monoclinic In3Cu5O4 [No. 8] / SevenNet-0 (machine-learned potential) / cell volume (Z = 2): 383.6 Å³
monoclinic CaSnAs2O8 [No. 12] / PBEsol / unit cell volume: 326.3 Å³ / number of formula units Z: 2 / volume per atom: 13.59 Å³
orthorhombic AlGaPSb [No. 26] / r2SCAN+D3(BJ) / unit cell volume: 193.4 Å³ / number of formula units Z: 2
LaIr2Al2 [I4/mmm] / r2SCAN / conventional cell volume: 190.8 Å³ / number of formula units Z: 2 / volume per atom: 19.08 Å³